tetragonal K₂V₃O₈ [P4bm] by r²SCAN+U → bulk modulus B 42 GPa